First-principles data

| crystal | space group | theory | remark | result |
|---|---|---|---|---|
| hexagonal Hf3Zr3PdSb2 | P-62m, no. 189 | r2SCAN meta-GGA | - | unit-cell volume (Z = 1) 194.0 Å³ |
| TaMoB2 | Amm2 | r2SCAN meta-GGA | - | volume of the unit cell (8 atoms) 86.00 Å³ |
| cubic KFe2S6 | Fd-3m, no. 227 | DFT (PBE) | not the ground state | unit cell volume 1494 Å³; number of formula units Z 8 |
| rhombohedral Ta3MoC4 | R-3m, no. 166 | BEEF-vdW | - | conventional cell volume (hexagonal axes) 264.8 Å³; number of formula units Z 3 |
| monoclinic Li3AcAsP | C2/m, no. 12 | r2SCAN meta-GGA | - | volume of the conventional unit cell (24 atoms) 475.6 Å³ |
| ideal β-cristobalite GeO2 | Fd-3m, no. 227 | DFT (PBE) | - | cell volume V 511.2 Å³; number of formula units Z 8; volume per atom 21.30 Å³ |
| ferroelectric LiTaO3 | R3c, no. 161 | PBE+D3 | - | unit cell volume (hexagonal axes, 30 atoms) 316.2 Å³; volume per atom 10.54 Å³ |
| B2 MgY | Pm-3m, no. 221 | DFT-LDA | - | unit-cell volume (2 atoms) 51.89 Å³ |
| CuAlP2S6 | R3 | r2SCAN meta-GGA | - | conventional cell volume (hexagonal axes) 622.5 Å³; number of atoms in the cell 30 |
| orthorhombic BaCaPtAs2 | Cmcm, no. 63 | r2SCAN meta-GGA | - | unit cell volume 510.0 Å³; number of formula units Z 4 |
| monoclinic CaZn2AsP | P2_1/m, no. 11 | r2SCAN meta-GGA | - | unit-cell volume (10 atoms) 198.9 Å³; volume per atom 19.89 Å³ |
| tetragonal Ag3In4 | I4/mmm, no. 139 | r2SCAN meta-GGA | - | cell volume V 307.6 Å³; number of atoms in the cell 14 |
| tetragonal LuOs2Si2 | I4/mmm, no. 139 | PET-OMat-S (machine-learned potential) | - | unit cell volume 165.1 Å³; number of atoms in the cell 10 |
| tetragonal Fe3Pt12Al | P4/mmm, no. 123 | DFT (PBEsol) | not the ground state | volume of the unit cell 230.6 Å³; number of formula units Z 1 |
| monoclinic OsC2O2I3 | Cm, no. 8 | r2SCAN+D3 | - | unit cell volume (32 atoms) 928.6 Å³ |
| monoclinic LiAgFe2Te4 | Pm, no. 6 | r2SCAN meta-GGA | - | volume of the unit cell (8 atoms) 235.2 Å³; volume per atom 29.40 Å³ |